Computed values

Q: What does r²SCAN give for CsMnTiS3 (space group P-1)?
A: The S 3p orbital occupancy per atom is 4.9 and the occupied S 3p band centre relative to the VBM is -3.53 eV.

Q: What does r2SCAN+U give for SrAgPuCl6 (space group P-31c)?
A: The Ag 4d orbital occupancy per atom is 9.9, the occupied Ag 4d band centre relative to the VBM is -1.89 eV, the Pu 6d orbital occupancy per atom is 1.8, the Pu 5f orbital occupancy per atom is 5.2, the occupied Pu 5f band centre relative to the VBM is -0.56 eV and the Cl 3p orbital occupancy per atom is 5.5.